crystal & space group & functional & calculated energy gap [eV] \\
\hline
CsYBeTe₃ (cesium yttrium beryllium telluride) & Cmcm & r2SCAN+rVV10 & 1.6 \\
BeZn₃O₄ (beryllium zinc oxide) & I4̄2m & HSE06 hybrid DFT & 3.3 \\
Pd₃Bi₂Te₂ (palladium bismuth telluride) & C2/m & r2SCAN+rVV10 & 0.0 \\
Sr₃AlO (strontium aluminum oxide) & Pm3̄m & HSEsol & 0.0 \\